Calculated properties

Compound	Space group	System	Theory	Remark	Result
tetragonal Ga2InMnTi4	P4/mmm, tetragonal	-	r²SCAN	-	largest atomic moment 3.61 μB; magnetisation 0.05 T; size of the spin polarisation at Fermi level 45 %; lead of parallel spins over the best other order 20 meV per magnetic atom
Y4PNS2	P2/m	-	r²SCAN	-	daylight through a 10 nm film 80 %; width of hyperbolic range 0.00 eV; mean interband ε2 from 800 to 2500 nm 13
orthorhombic Al3In3Rh2	Pmc21, orthorhombic	at 4 GPa	PBEsol	-	density of states within about 0.4 eV of the Fermi level 0.355 states/eV per atom
Nb5SeSb3	I4/m, tetragonal	random mixed crystal	r²SCAN	-	mixing energy 6.0 meV/atom; interaction parameter 0.072 eV per shared site; density 8.01 g/cm³; volume above Vegard's law 0.6 %
orthorhombic Cu2S2SeSi	Imm2, orthorhombic	-	r²SCAN	-	elastic constant (C11) 136 GPa; elastic constant (C12) 40.4 GPa; elastic constant (C13) 68.1 GPa; elastic constant (C22) 145 GPa; elastic constant (C23) 63.0 GPa; elastic constant (C33) 112 GPa
Mg2HfO4	C2/m	-	r²SCAN	-	shear modulus 64.9 GPa; Young's modulus 169 GPa; Poisson ratio 0.30; density 5.42 g/cm³; hydrostatic bulk modulus 141 GPa; universal anisotropy index 1.3
monoclinic NaO8P2Pu	C2/m, monoclinic	-	HSE06	-	computed band gap 1.90 eV
rhombohedral gallium monosulfide (GaS)	R-3m, rhombohedral	+1.5% shear strain between [11-20] and [0001]	BEEF-vdW	-	lowest optical phonon at the zone centre (negative if imaginary) 54.88 cm⁻¹
rhombohedral La2RuSr	R3m, rhombohedral	-	r²SCAN	-	resistivity times mean free path along worst axis 47.8 ×10⁻¹⁶ Ω m²
orthorhombic CaN2Ti	Pmmn, orthorhombic	n-type carriers	r2SCAN + SOC	The undoped crystal's own electrons and holes change the coefficient by 10 μV/K or more up to 10¹⁸ per cm³ at 900 K, and the second set's often at heavier doping and lower temperature too. Those values hang on the gap, and on giving electrons and holes the same relaxation time. r2SCAN usually makes a gap too narrow. HSE06 gives these bands a gap of 1.84 eV	highest power factor over relaxation time (300 K) 7.4 ×10¹⁰ W/(m K² s); highest power factor over relaxation time (600 K) 14 ×10¹⁰ W/(m K² s); highest power factor over relaxation time (900 K) 19 ×10¹⁰ W/(m K² s)
AgScTe2	P-3m1	-	r2SCAN + SOC	The undoped crystal's own electrons and holes change the coefficient by 10 μV/K or more up to 10¹⁸ per cm³ at 300 K, up to 10¹⁹ at 600 K and up to 10²⁰ at 900 K, and the second set's often at heavier doping and lower temperature too. Those values hang on the gap, and on giving electrons and holes the same relaxation time. r2SCAN usually makes a gap too narrow. HSE06 gives these bands a gap of 0.52 eV	undoped Seebeck coefficient (a, 300 K) 124 μV/K; undoped Seebeck coefficient (a, 600 K) 53 μV/K; undoped Seebeck coefficient (a, 900 K) 24 μV/K; undoped Seebeck coefficient (c, 300 K) -19 μV/K; undoped Seebeck coefficient (c, 600 K) -9 μV/K; undoped Seebeck coefficient (c, 900 K) 60 μV/K
triclinic O7V3Zn	P-1, triclinic	-	r2SCAN+U	-	rms displacement along one axis at 298 K (Zn) 0.097 Å; rms displacement along one axis at 298 K (V) 0.093 Å; rms displacement along one axis at 298 K (O) 0.086 Å
rhombohedral Cu4O8Ti3	R-3m, rhombohedral	-	r2SCAN+U	-	volume 11.8 Å³/atom
monoclinic Ca2O6RuY	P21/c, monoclinic	-	HSE06	-	electronic permittivity 4.81; refractive index 2.19; birefringence 0.047; reflectance below the gap 0.140; electronic polarisability 17.0 Å³ per formula unit
I4/mmm K2HgO2(001) on Fd-3m Ge(100)	-	-	r2SCAN+rVV10	-	work of separation 0.867 J/m²; shortest distance across 1.83 Å; interface dipole -2.48 eV
NaMg(CO3)2	R-3	-	HSE06	-	sizes of the largest moments within atomic spheres (O) 0.11 μB
cubic Cl6Cs2LiTl	Fm-3m, cubic	-	r2SCAN+rVV10	-	electrons per atom (filled shells, Cs 5p) 6.0; band centre from the valence band top (filled shells, Cs 5p) -5.63 eV; electrons per atom (filled shells, Tl 6s) 1.0; band centre from the valence band top (filled shells, Tl 6s) -5.74 eV; electrons per atom (filled shells, Tl 6p) 1.4; electrons per atom (filled shells, Cl 3p) 5.6
tetragonal CdHgMg2Se4	I-42m, tetragonal	F dopant on a Se site (FSe)	HSE06	-	transition level above valence band (+1/-1) 1.72 eV; transition level below conduction band (+1/-1) 0.26 eV
hexagonal niobium(II) sulfide (NbS)	P-6m2, hexagonal	-	r²SCAN	-	resistivity rise at 300 K 0.39 % per K; resistivity at 77 K 2.1 μΩ cm; resistivity of 8nm wire along best of three axes at 300 K 19 μΩ cm; current weighted mean free path at 300 K 4.6 nm; Drude lifetime at 300 K 7.1 fs; electronic thermal conductivity by Wiedemann Franz at 300 K 40 W/(m K)
tetragonal Hf2InZn	I4/mmm, tetragonal	-	r²SCAN	-	electrons per atom (filled shells, Hf 5d) 3.3; band centre from the Fermi level (filled shells, Hf 5d) -1.75 eV; electrons per atom (filled shells, Zn 3d) 9.9; band centre from the Fermi level (filled shells, Zn 3d) -7.22 eV; electrons per atom (filled shells, In 5s) 1.2; band centre from the Fermi level (filled shells, In 5s) -6.42 eV
Zr2O	P42/mnm	-	r2SCAN+D3(BJ)-ATM	-	volume 15.9 Å³/atom
orthorhombic AgLi2PS4	Pmn21, orthorhombic	-	r²SCAN	-	field gradient Vzz (P) 0.173 ×10²¹ V/m²; field gradient's asymmetry (P) 0.39
tetragonal Ga4Ir3La2Ni	P-4m2, tetragonal	-	r²SCAN	-	mean Bader basin volume (La) 20.7 Å³; mean Bader basin volume (Ni) 15.1 Å³; mean Bader basin volume (Ir) 24.4 Å³; mean Bader basin volume (Ga) 14.1 Å³
Fe2Ge	Pbcm	no spin	r²SCAN	-	computed band gap 0.00 eV